Simulation summary

Task: estimate the r2SCAN+rVV10 result for BaYAgTe₂Se in Cmcm.
Answer: root-mean-square displacement of Ag along one axis at 298 K 0.130 angstrom, root-mean-square displacement of Ba along one axis at 298 K 0.109 angstrom, root-mean-square displacement of Y along one axis at 298 K 0.097 angstrom, root-mean-square displacement of Te along one axis at 298 K 0.099 angstrom and root-mean-square displacement of Se along one axis at 298 K 0.100 angstrom

Q: What does r2SCAN meta-GGA give for beta-Mg₃As₂ in P3̄m1?
A: The root-mean-square displacement of Mg along one axis at 298 K is 0.117 angstrom and the root-mean-square displacement of As along one axis at 298 K is 0.095 angstrom.

Q: What does r2SCAN meta-GGA give for rock-salt LiCl?
A: The root-mean-square displacement of Li along one axis at 298 K is 0.162 angstrom and the root-mean-square displacement of Cl along one axis at 298 K is 0.116 angstrom.

Task: estimate the r2SCAN meta-GGA result for Ti4GeSi3 in P21/m.
Answer: root-mean-square displacement of Ti along one axis at 298 K 0.063 angstrom, root-mean-square displacement of Ge along one axis at 298 K 0.063 angstrom and root-mean-square displacement of Si along one axis at 298 K 0.065 angstrom

Task: estimate the r2SCAN meta-GGA result for Ba₂Sn₃O₈ in C2/m.
Answer: root-mean-square displacement of Ba along one axis at 298 K 0.086 angstrom, root-mean-square displacement of Sn along one axis at 298 K 0.070 angstrom and root-mean-square displacement of O along one axis at 298 K 0.089 angstrom

Q: What does r2SCAN meta-GGA give for Ca₃CuIrO₆ in C2/c?
A: The root-mean-square displacement of Ca along one axis at 298 K is 0.082 angstrom, the root-mean-square displacement of Cu along one axis at 298 K is 0.081 angstrom, the root-mean-square displacement of Ir along one axis at 298 K is 0.058 angstrom and the root-mean-square displacement of O along one axis at 298 K is 0.091 angstrom.

Task: estimate the r2SCAN+U result for Mg₁₄ZnMnO₁₆ in Pmmm.
Answer: root-mean-square displacement of Mg along one axis at 298 K 0.064 angstrom, root-mean-square displacement of Zn along one axis at 298 K 0.066 angstrom, root-mean-square displacement of Mn along one axis at 298 K 0.062 angstrom and root-mean-square displacement of O along one axis at 298 K 0.064 angstrom

Q: What does r2SCAN meta-GGA give for BaCa(CO₃)₂ in P321?
A: The root-mean-square displacement of Ba along one axis at 298 K is 0.090 angstrom, the root-mean-square displacement of Ca along one axis at 298 K is 0.092 angstrom, the root-mean-square displacement of C along one axis at 298 K is 0.090 angstrom and the root-mean-square displacement of O along one axis at 298 K is 0.113 angstrom.